DFT results

[rMS-RPBEl] Rb2RuCl4Br2 (space group I4/mmm): unit cell volume (18 atoms) = 641.2 Å³
[DFT (PBEsol)] Ag6S2Se (space group I4/mmm): cell volume V (18 atoms) = 351.4 Å³
[DFT (PBEsol)] NaIn4I5 (space group R-3m): unit cell volume (hexagonal axes, Z = 3) = 1148 Å³
[r2SCAN meta-GGA] NaAuSe2 (space group P2_1/c): cell volume (16 atoms) = 388.8 Å³
[PET-MAD-S 1.6 (machine-learned potential)] RbOs2O6 (space group Fd-3m): conventional cell volume (72 atoms) = 1032 Å³, volume per atom = 14.34 Å³
[MACE-MPA-0 (machine-learned potential)] Bi2Si2O7 (space group Fd-3m): unit cell volume = 983.1 Å³, number of atoms in the cell = 88, volume per atom = 11.17 Å³
[r2SCAN meta-GGA] YPd (space group Cmcm): unit cell volume = 178.4 Å³, number of atoms in the cell = 8
[DFT (PBE)] cubic BAs (space group F-43m): unit cell volume (8 atoms) = 111.2 Å³
[HSEsol] iron diboride (FeB2) (space group Pnma): conventional cell volume (Z = 4) = 81.96 Å³
[r2SCAN meta-GGA] TiSn2O6 (space group P4_2/mnm): conventional cell volume (18 atoms) = 207.5 Å³
[DFT (PBEsol)] Pb2SSe (space group R-3m): unit cell volume (hexagonal axes) = 323.5 Å³, number of atoms in the cell = 12
[r2SCAN+U] Cr2(BO3)F3 (space group P2/c): unit-cell volume = 172.6 Å³, number of atoms in the cell = 18
[vdW-DF2] rock-salt yttrium monosulphide: conventional cell volume (8 atoms) = 182.3 Å³
[r2SCAN meta-GGA] Sc3GaO (space group Cmcm): conventional cell volume (Z = 4) = 333.0 Å³
[r2SCAN+U] Rb8Mn4F19 (space group Pm-3m): unit cell volume = 576.3 Å³, number of atoms in the cell = 31
[HSE06 hybrid DFT] InAl3N3As (space group Cm): cell volume V (Z = 2) = 256.9 Å³
[r2SCAN meta-GGA] SiGeO4 (space group Pnc2): unit cell volume (12 atoms) = 100.5 Å³
[r2SCAN+rVV10] Y3Bi2Te (space group Immm): cell volume = 365.0 Å³, number of atoms in the cell = 12
[PET-MAD-S 1.6 (machine-learned potential)] Sr6CuN (space group C2/m): unit cell volume (Z = 2) = 625.0 Å³, volume per atom = 39.06 Å³
[PET-MAD-S 1.6 (machine-learned potential)] Ge2Bi2Se2Te3 (space group Cm): volume of the unit cell = 562.1 Å³, number of atoms in the cell = 18, volume per atom = 31.23 Å³
[PET-OMat-S (machine-learned potential)] WRuSiGe3 (space group Amm2): unit cell volume (Z = 2) = 180.7 Å³
[HSE06 hybrid DFT] KTaO2 (space group P63/mmc): unit-cell volume (Z = 2) = 99.92 Å³, volume per atom = 12.49 Å³
[r2SCAN meta-GGA] germanium (Ge) (space group P4_32_12): cell volume V (12 atoms) = 251.5 Å³
[Stillinger-Weber (force field)] Zn2SSe (space group Pmn2_1): unit cell volume = 171.2 Å³, number of atoms in the cell = 8
[DFT (PBEsol)] CsNaPo (space group P4/nmm): conventional cell volume = 249.8 Å³, number of formula units Z = 2, volume per atom = 41.64 Å³
[DFT (PBEsol)] YSi2TaO8 (space group I-4): volume of the unit cell = 237.3 Å³, number of atoms in the cell = 24
[DFT (PBEsol)] Ca4NSbTe (space group Cmcm): volume of the unit cell = 707.8 Å³, number of atoms in the cell = 28, volume per atom = 25.28 Å³
[r2SCAN meta-GGA] MnSn2TaO8 (space group Cmm2): conventional cell volume (Z = 2) = 280.7 Å³
[r2SCAN meta-GGA] Ca2InNb3O10 (space group P21): cell volume V (32 atoms) = 453.1 Å³, volume per atom = 14.16 Å³
[r2SCAN+D4] GeSiF8 (space group Amm2): volume of the conventional unit cell = 298.8 Å³, number of formula units Z = 2, volume per atom = 14.94 Å³
[r2SCAN meta-GGA] Sc2Al (space group P6_3/mmc): volume of the unit cell (6 atoms) = 127.5 Å³, volume per atom = 21.26 Å³
[r2SCAN+rVV10] C24H30Dy2O18P6 (space group P-1): unit cell volume (Z = 1) = 815.2 Å³